DFT results

ZnSe (zinc selenide) [P3m1, no. 156] | vdW-DF-cx | theoretical band gap: 1.3 eV; vs measured: ZnSe (F-43m): band gap 2.7 eV (p-type)
LaGaSe2 (lanthanum gallium selenide) [P21/m, no. 11] | HSE06 | theoretical band gap: 0.4 eV
In2Se7 (indium selenide) [P212121, no. 19] | HSE06 | theoretical band gap: 1.6 eV
Mg2ScCl6 (magnesium scandium chloride) [P-1, no. 2] | HSE06 | theoretical band gap: 1.6 eV
ZrTeS2 [Pm, no. 6], +3% (001) biaxial strain, out-of-plane dimension fixed | HSE06+D3(BJ) | theoretical band gap: 1.0 eV
C6H6N2O5 [P21/c] | LDA | theoretical band gap: 2.3 eV
AgS2 (silver sulfide) [Cc, no. 9] | PBEsol | theoretical band gap: 1.3 eV
C2H6Cd3I6N2O2 [Pnnm, no. 58] | HSE06 | theoretical band gap: 3.4 eV
TlSc3(BO3)4 [R32] | HSE06 | theoretical band gap: 2.8 eV
Ga3AlSbAs3 [P3m1, no. 156] | HSE06 | theoretical band gap: 0.3 eV
HfZr2S2Se4 [P3m1, no. 156] | GLLB-SC | theoretical band gap: 1.0 eV
Bi4AsPSe3S [Cm, no. 8] | evGW@r2SCAN (remark: doubtful: the step to a band edge, which was taken from another method's bands, may not hold here) | theoretical band gap: 0.6 eV
Ba2CaBi2CuF14 [C2/c, no. 15] | HSE06 | theoretical band gap: 4.6 eV
HgCd4O5 [C2/m] | HSE06 | theoretical band gap: 0.3 eV
CsKReF6 (cesium potassium rhenium fluoride) [P-31c, no. 163] | HSE06 | theoretical band gap: 4.2 eV
Y2Fe2CP2 [C2/m, no. 12] | HSE06 | theoretical band gap: 0.0 eV